PET-MAD-S 1.6 (machine-learned potential) run on Li2LaYTe4 (space group P2/m) finished: bulk modulus = 32 GPa
r2SCAN+rVV10 run on spinel Lu2MgSe4 finished: bulk modulus = 61 GPa
r²SCAN run on TlAg7(P2O7)4 (space group No. 1) finished: bulk modulus = 91 GPa
r²SCAN run on Co4ZnGa3 (space group No. 123) finished: bulk modulus = 156 GPa
r²SCAN run on W3B (space group Cmcm) finished: bulk modulus = 333 GPa
r2SCAN+rVV10 run on α-aluminum(III) oxide (space group No. 167) finished: bulk modulus = 260 GPa; vs lab value: bulk modulus 257 GPa (corundum, isothermal)
MACE-MPA-0 (machine-learned potential) run on YAuOSe (space group No. 67) finished: bulk modulus = 66 GPa
r²SCAN run on Ca3Os4Si4 (space group No. 217) finished: bulk modulus = 143 GPa
r²SCAN run on MgVCoRu (space group No. 216) finished: bulk modulus = 165 GPa
r²SCAN run on Zr15IrO32 (space group No. 1) finished: bulk modulus = 214 GPa
r²SCAN run on Y2MnPdC (space group No. 123) finished: bulk modulus = 100 GPa
r2SCAN+rVV10 run on La3Si3Cl2 (space group No. 12) finished: bulk modulus = 66 GPa
r²SCAN run on Cu2GeTe2S (space group No. 44) finished: bulk modulus = 61 GPa
r²SCAN run on In2Sn (space group No. 139) finished: bulk modulus = 43 GPa
GGA-PBEsol run on Ge2SiC (space group No. 160) finished: bulk modulus = 98 GPa
HISS run on LiAgAl2Se4 (space group No. 82) finished: bulk modulus = 50 GPa
MACE-MPA-0 (machine-learned potential) run on Y3Lu3Ta2O14 (space group C2) finished: bulk modulus = 141 GPa
r²SCAN run on AuBi (space group P63/mmc) finished: bulk modulus = 86 GPa
r²SCAN run on BaCrN2 (space group No. 64) finished: bulk modulus = 90 GPa
r²SCAN run on Ba2TiSnO6 (space group Fm-3m) finished: bulk modulus = 169 GPa
r²SCAN run on Y4GaCSb (space group No. 63) finished: bulk modulus = 73 GPa
MACE-MPA-0 (machine-learned potential) run on Sc5Sb3S (space group No. 193) finished: bulk modulus = 87 GPa
MACE-MPA-0 (machine-learned potential) run on Fe3Pt2 (space group P-3m1) finished: bulk modulus = 169 GPa
r2SCAN+rVV10 run on As3TeSe2 (space group No. 164) finished: bulk modulus = 41 GPa